PBEsol, harmonic gives hexagonal ThPtGe (P6$_3$mc) an upper bound over lower bound of the lowest phononic bandgap from DFT-PBEsol (taken as 1 without a gap) of 1.42, a ZPE (PBEsol) of 21.9 meV atom⁻¹, a harmonic lattice entropy at 298 K from PBEsol phonons of 128.7 J/(mol K) and an isochoric heat capacity at T = 298 K from harmonic lattice dynamics (DFT-PBEsol) of 72.3 J/(mol K). PBEsol, harmonic predicts that TlRhSnBr6 (R3) has an upper bound over lower bound of the lowest phononic bandgap from DFT-PBEsol (taken as 1 without a gap) of 1.16, a ZPE (PBEsol) of 20.0 meV atom⁻¹ and a harmonic lattice entropy at 298 K from PBEsol phonons of 436.5 J/(mol K).